{"formula": "lithium tetrachloroaluminate", "sg": "Pc, monoclinic", "xc": "HSE06", "computed direct band gap [eV]": 7.26}